Formula & Space group & Case & Theory & Remark & Result \\
\hline
LaMoN3 & P21/m & +1% biaxial strain in the (001) plane & PBEsol & - & atomic volume 17 Å³/atom \\
Co1 Pd2 Pt8 & C2/m, no. 12 & - & r2SCAN & - & formation energy from the elements -0.1 eV per atom \\
BaTiMnP2O & Pmmm & on the lattice of BaTiMnAs2O & r2SCAN & - & lowest q = 0 optical phonon frequency ν_opt (minus sign if imaginary) 57.78 1/cm \\
Bi2 Mg1 & C2/m, no. 12 & - & r²SCAN+rVV10 & - & density ρ 8.55 g/cm^3 \\
Gd2ZrO5 & Cmcm & interstitial F & r2SCAN & with the framework broken & binding energy E_b of one inserted F atom 1.52 eV \\
cubic CdSe(110)/BaSnF6(01-12) heterojunction & - & - & r²SCAN+rVV10 with HSE06 band edges & - & valence band lineup (film measured from the substrate) 5.01 eV; conduction band lineup (film measured from the substrate) -1.35 eV \\
B7 Bi3 P2 Sb2 & R3m, no. 160 & - & HSE06 & - & formation energy from the elements 0.5 eV per atom \\
ordered Mg0.5Zn0.5Te & Cm, no. 8 & - & r²SCAN and r²SCAN+rVV10 & signs depend on the cell's orientation & ionic contribution to the electro-optic coefficient r13 0.14 pm/V; ionic contribution to the electro-optic coefficient r51 -0.07 pm/V; ionic contribution to the electro-optic coefficient r21 -0.15 pm/V; ionic contribution to the electro-optic coefficient r11 -0.17 pm/V; ionic contribution to the electro-optic coefficient r62 -0.04 pm/V; ionic contribution to the electro-optic coefficient r33 -0.12 pm/V \\